Compound	Space group	Method	na(589 nm)	Refractive index along the b axis at 589 nm	Index of refraction for c-polarized light (589 nm)
Zn3CoO4	Pmn21	r2SCAN+U shifted to the HSE06 gap	2.09	2.10	2.10
AuAlS2 (gold aluminum sulfide)	Ibam, #72	r2SCAN+rVV10 shifted to the HSE06 gap	2.69	2.45	3.00
C8H5FeNO2	P212121, #19	r2SCAN+rVV10 shifted to the HSE06 gap	1.80	1.82	1.80
Ra2La2Fe4O11 (radium lanthanum iron oxide)	Cmmm, #65	r2SCAN+U shifted to the HSE06 gap	2.29	2.28	2.31